First-principles data

Cs3SbS2F4 (No. 156)
functional: r²SCAN+rVV10
magnetic moment: 0.00 μB/atom

K2HgBi (I4/mmm)
functional: r2SCAN
formation energy: -0.37 eV/atom

barium strontium hafnium oxide BaSrHf2O6 (No. 63)
functional: r2SCAN
electronic permittivity: 4.21
lowest optical vibration at Γ: 41 cm⁻¹
highest vibration at Γ, with the longitudinal shift: 818 cm⁻¹
mean frequency of the polar vibrations: 127 cm⁻¹

thallium protactinium sulfide TlPaS3 (No. 62)
functional: HSE06
theoretical band gap: 2.12 eV

Ti-Fe compound TiFe3 (No. 221)
functional: r2SCAN
spin polarisation of the current: -25 %
lowest plasma frequency of any direction: 3.67 eV
highest plasma frequency of any direction: 3.67 eV
resistivity times mean free path: 11.9 10⁻¹⁶ Ω m²
resistivity times mean free path, along the best axis: 11.9 10⁻¹⁶ Ω m²
resistivity times mean free path, along the worst axis: 11.9 10⁻¹⁶ Ω m²

KPtC6Sb2 (P3m1)
functional: PBEsol
resistivity at 300 K: 24.4 μΩ cm

rock-salt PbSe (No. 225)
functional: PBEsol
bulk modulus: 54 GPa
observed: bulk modulus 54.1 GPa (298 K)

hafnium titanium nitride HfTi2N3 (No. 164), on the lattice of HfZr2N3
functional: PBEsol
resistivity times mean free path, ρλ (along c): 11.90 10⁻¹⁶ Ω m²

gamma-TiAl (P4/mmm), -3% biaxial strain in the (001) plane
functional: EAM (force field)
lowest optical phonon at the zone centre (negative if imaginary): 269.8 cm⁻¹

sulvanite-type Cu3NbSe4
functional: HSE06
static dielectric constant: 6.2

MgH(BH4) (No. 19)
functional: r2SCAN
density: 0.70 g/cm³
energy above competing phases: 26 meV/atom
cohesive energy: 3.03 eV/atom

ZrIrSb (F-43m)
functional: r²SCAN+rVV10
hole mass in the heaviest direction: 0.59 mₑ
holes' distance to the next band at their edge: 0.00 eV
electrons' least distance to the next band, among the states near their edge: 0.11 eV
holes' least distance to the next band, among the states near their edge: 0.00 eV
mean mass of the heavier carrier: 0.59 mₑ

perovskite Na2TiTeO6
functional: the RPA on the volume (on PBEsol's orbitals)
volume by the RPA: 10.95 Å³ per atom

tantalum niobium silicide TaNbSi (No. 156)
functional: r2SCAN
density of states within about 0.2 eV of the Fermi level: 0.428 states/eV per atom
mean Fermi velocity: 5.310 10⁵ m/s
shear modulus (Hill average): 40.53 GPa
Young's modulus (Hill average): 112.4 GPa
elastic constant C11: 213.6 GPa
elastic constant C12: 119.4 GPa

thorium cobalt silicide ThCoSi (No. 129)
functional: r2SCAN
formation energy: -0.67 eV/atom

KNaMgF4 (I4mm), -2.4% biaxial strain in the (001) plane
functional: PBE+rVV10L
remark: doubtful
hole mass (harmonic mean over directions): 3.810 m_e